Computed values

Mn₃Al₄Si₂ (C2) was studied in r2SCAN, where its bulk modulus B0 equals 91 GPa.